DFT results

r²SCAN run on cubic Mn2CrSi (space group Fm-3m) finished: unscreened free-electron (Drude) plasma energy = 3.90 eV, lowest plasmon energy = 17.36 eV, percentage of solar radiation absorbed by an opaque slab = 49 %, VLT (10 nm film) = 28 %, average interband ε₂ between 800 and 2500 nm = 17